Simulation summary

MoNi15Zn4 (P4/mmm); DFT-r2SCAN; unit cell volume 222.4 Å³; number of atoms in the cell 20
B2H6 (C2/m); optB86b-vdW; unit cell volume 146.2 Å³; number of formula units Z 2
Cu28Be3Ge5 (Cm, #8); DFT-r2SCAN; unit cell volume (72 atoms) 841.7 Å³; volume per atom 11.69 Å³
Rb3RhO4 (I4/mmm, #139); DFT-PBEsol; unit cell volume (Z = 2) 307.5 Å³
Ca2ZrNbO6 (P21/c); r²SCAN+rVV10; unit cell volume 249.6 Å³; number of atoms in the cell 20
PbGeSiN4 (I212121, #24); PET-OMAD-S (machine-learned potential); unit cell volume 347.9 Å³; number of atoms in the cell 28; volume per atom 12.43 Å³
Ge6SiC (P3m1, #156); DFT-PBEsol; unit cell volume (8 atoms) 157.2 Å³
AuInGeSe4 (I-4, #82); PET-OMat-S (machine-learned potential); unit cell volume (Z = 2) 381.4 Å³
Hg2Zn3S5 (R3m); Stillinger-Weber (force field); unit cell volume (hexagonal axes) 654.2 Å³; number of formula units Z 3
Cu2MgNb2O8 (C2/m); r²SCAN+U; unit cell volume 301.6 Å³; number of atoms in the cell 26; volume per atom 11.60 Å³
wurtzite gallium phosphide; r²SCAN-L; unit cell volume 81.28 Å³; number of atoms in the cell 4
AlYO3 (P3m1, #156); PBE+D3(BJ); unit cell volume 60.21 Å³; number of formula units Z 1